Calculations on Sr2AuGeSi2 (space group Fmmm) with r2SCAN yield an energy above hull of 0.0 meV/atom, a cohesive energy of 4.07 eV/atom, a states at Fermi level of 0.11 per eV per atom, an unenhanced Sommerfeld coefficient of 1.62 mJ/(mol K²), a density of 5.77 g/cm³ and a formation energy with spin-orbit coupling of -0.714 eV/atom. With r2SCAN, we obtain for Ca3AgGa (space group Cmcm) an energy above hull of 44 meV/atom, a cohesive energy of 2.71 eV/atom, a states at Fermi level of 0.65 per eV per atom, an unenhanced Sommerfeld coefficient of 7.65 mJ/(mol K²) and a density of 3.51 g/cm³. With r2SCAN, we obtain for W2RhPt6 (space group C2/m) an energy above hull of 90 meV/atom, a cohesive energy of 6.36 eV/atom, a states at Fermi level of 0.77 per eV per atom, an unenhanced Sommerfeld coefficient of 16.38 mJ/(mol K²), a density of 20.05 g/cm³ and a formation energy with spin-orbit coupling of -0.184 eV/atom. Calculations on BaRh4B (space group P6/mmm) with r2SCAN yield an energy above hull of 53 meV/atom, a cohesive energy of 5.25 eV/atom, a states at Fermi level of 0.85 per eV per atom, an unenhanced Sommerfeld coefficient of 12.06 mJ/(mol K²) and a density of 9.50 g/cm³.